hcp nickel | PET-OMat-S (machine-learned potential) | unit cell volume 21.63 Å³ | number of atoms in the cell 2 | volume per atom 10.81 Å³
cubic AgBr<sub>6</sub>Fr<sub>2</sub>Mo [Fm-3m] | optPBE-vdW | unit cell volume (Z = 4) 1357 Å³
rhombohedral Cd<sub>2</sub>GeO<sub>6</sub>Si [R3] | DFT-LDA | unit cell volume (hexagonal axes, 30 atoms) 319.7 Å³
Ni8GeSi3 [Pm] | DFT (PBE) | unit cell volume 135.6 Å³ | number of formula units Z 1 | volume per atom 11.30 Å³
tetragonal BrCdI<sub>2</sub>K [P4/mmm] | SevenNet-0 (machine-learned potential) | unit cell volume (5 atoms) 199.2 Å³
hexagonal LaMg<sub>2</sub>P<sub>3</sub>Zn [P6<sub>3</sub>/mmc] | HSE06 hybrid DFT | unit cell volume 318.2 Å³ | number of formula units Z 2 | volume per atom 22.73 Å³
tetragonal As<sub>2</sub>GaIn<sub>4</sub>Sb<sub>3</sub> [I-4m2] | PET-MAD-S 1.6 (machine-learned potential) | unit cell volume 619.6 Å³ | number of formula units Z 2
tetragonal Ba<sub>3</sub>Nb<sub>2</sub>O<sub>9</sub>Sn [P4/mmm] | MACE-MPA-0 (machine-learned potential) | unit cell volume (Z = 1) 218.7 Å³ | volume per atom 14.58 Å³
tetragonal GaO<sub>4</sub>V<sub>2</sub> [I4<sub>1</sub>md] | r2SCAN+U | unit cell volume (28 atoms) 293.7 Å³
orthorhombic MgO<sub>4</sub>Zn<sub>3</sub> [Pmn2<sub>1</sub>] | r2SCAN meta-GGA | unit cell volume 189.3 Å³ | number of formula units Z 2
tetragonal CrSi<sub>2</sub> (chromium disilicide) [P4/mmm] | rVV10 (remark: not the ground state) | unit cell volume (3 atoms) 41.62 Å³ | volume per atom 13.87 Å³
hexagonal LiMgP [P6<sub>3</sub>mc] | DFT (PBEsol) | unit cell volume 106.9 Å³ | number of formula units Z 2